First-principles data

IrLiS2 (space group P-3m1) by r2SCAN -> unit cell volume 63.52 Å³, number of atoms in the cell 4
CdGe3Li6S4Se4Te2 (space group P1) by r2SCAN -> unit cell volume 477.2 Å³, number of formula units Z 1